Calculated properties

Formula & Symmetry & Theory & Result \\
\hline
K$_2$Pu$_2$Br$_7$ & Cmmm & r2SCAN+rVV10 & sizes of spin moments (with spin-orbit coupling, Pu) 5.08 μB; net spin moment (with spin-orbit coupling) 10.73 μB per formula unit \\
Na$_3$LiPu$_3$S$_8$ & R$\bar{3}$m & r²SCAN & sizes of spin moments (with spin-orbit coupling, Pu) 3.78 μB \\
GaRhTaO$_6$ & P4$_2$nm & r²SCAN & sizes of spin moments (with spin-orbit coupling, Rh) 0.47 μB \\
Bi$_{2}$CeCs$_{3}$Se$_{6}$ & C2/m & r2SCAN+rVV10 & sizes of spin moments (with spin-orbit coupling, Ce) 1.01 μB; net spin moment (with spin-orbit coupling) 0.99 μB per formula unit \\
YCu$_2$PuO$_2$S$_2$ & P4mm & r²SCAN & sizes of spin moments (with spin-orbit coupling, Pu) 4.15 μB; net spin moment (with spin-orbit coupling) 4.86 μB per formula unit \\
NaPuSnCl$_6$ & P$\bar{3}$1c & r2SCAN+rVV10 & sizes of spin moments (with spin-orbit coupling, Pu) 4.55 μB; net spin moment (with spin-orbit coupling) 4.86 μB per formula unit \\
HfZrCuZn & F$\bar{4}$3m & r²SCAN & sizes of spin moments (with spin-orbit coupling, Zr) 0.31 μB \\
NaPu2F6 & I4/mmm & r²SCAN & sizes of spin moments (with spin-orbit coupling, Pu) 4.63 μB \\
FeNiIr & Imm2 & r²SCAN & sizes of spin moments (with spin-orbit coupling, Fe) 3.01 μB \\
Ce$_3$Pb$_5$Sn$_2$ & Cmmm & r²SCAN & sizes of spin moments (with spin-orbit coupling, Ce) 1.02 μB; net spin moment (with spin-orbit coupling) 1.15 μB per formula unit \\
Li$_4$FeTaO$_6$ & C2 & r2SCAN+U & sizes of spin moments (with spin-orbit coupling, Fe) 3.98 μB \\
URb$_{2}$I$_{4}$Br$_{2}$ & C2/m & r2SCAN+U & sizes of spin moments (with spin-orbit coupling, U) 1.87 μB \\
K4ZnPu3O12 & Im-3m & r²SCAN & sizes of spin moments (with spin-orbit coupling, Pu) 1.84 μB; net spin moment (with spin-orbit coupling) 5.65 μB per formula unit \\
CuHgF$_4$ & I4/mcm & r2SCAN+U & sizes of spin moments (with spin-orbit coupling, Cu) 0.78 μB \\
Sr$_3$CaIr$_8$ & R3m & r²SCAN & sizes of spin moments (with spin-orbit coupling, Ir) 0.08 μB; net spin moment (with spin-orbit coupling) 0.63 μB per formula unit \\
Tl$_4$Y$_3$NpTe$_8$ & R$\bar{3}$m & r2SCAN+rVV10 & sizes of spin moments (with spin-orbit coupling, Np) 3.68 μB \\
NiTa$_3$S$_6$ & P6$_3$22 & r²SCAN & sizes of spin moments (with spin-orbit coupling, Ni) 1.18 μB \\
CaGaIrO6 & P-31c & r²SCAN & sizes of spin moments (with spin-orbit coupling, Ir) 0.57 μB \\
AmSeS & P2$_1$/c & r²SCAN & sizes of spin moments (with spin-orbit coupling, Am) 5.83 μB; sizes of spin moments (with spin-orbit coupling, S) 0.12 μB; net spin moment (with spin-orbit coupling) 5.99 μB per formula unit \\
RbCuCrTeSeS & P2$_1$/m & r²SCAN & sizes of spin moments (with spin-orbit coupling, Cr) 2.76 μB; net spin moment (with spin-orbit coupling) 2.65 μB per formula unit \\
PbNpF6 & Fm-3m & r²SCAN & sizes of spin moments (with spin-orbit coupling, Np) 2.45 μB; net spin moment (with spin-orbit coupling) 2.87 μB per formula unit \\
Ca3Pa2PuP6 & C2/m & r²SCAN & sizes of spin moments (with spin-orbit coupling, Pa) 0.19 μB; sizes of spin moments (with spin-orbit coupling, Pu) 4.53 μB; net spin moment (with spin-orbit coupling) 5.47 μB per formula unit \\
K3LiPu2O9 & P-3m1 & r²SCAN & sizes of spin moments (with spin-orbit coupling, Pu) 1.10 μB \\
UCa$_{2}$K$_{3}$S$_{6}$ & C2/m & r2SCAN+rVV10 & sizes of spin moments (with spin-orbit coupling, U) 1.10 μB; net spin moment (with spin-orbit coupling) 0.93 μB per formula unit \\